With PBEsol, we obtain for delta-caesium lead iodide in Pnma a cell volume V of 876.6 Å³ and a number of atoms in the cell of 20.
Calculations on Zr15O29(TeO3) in P1 with r²SCAN yield a cell volume V of 572.6 Å³ and a number of formula units Z of 1.
With PBEsol, we obtain for LaTlSSe in R3m a cell volume V (hexagonal axes) of 353.2 Å³ and a number of atoms in the cell of 12.
With PBE, we obtain for ScNi6AsP3 in P-6m2 a cell volume V of 138.3 Å³, a number of formula units Z of 1 and a volume per atom of 12.57 Å³.
With BEEF-vdW, we obtain for YZrCu2Ga2 in P-6m2 a cell volume V of 109.9 Å³, a number of formula units Z of 1 and a volume per atom of 18.32 Å³.
With r²SCAN, we obtain for K2CdSiSe4 in I-42m a cell volume V of 438.1 Å³ and a number of formula units Z of 2.
With LDA, we obtain for In2Ga6TeSe7 in P3m1 a cell volume V of 408.4 Å³ and a number of atoms in the cell of 16.
Calculations on MgSc2S4 in Cm with r²SCAN yield a cell volume V of 534.5 Å³ and a number of formula units Z of 4.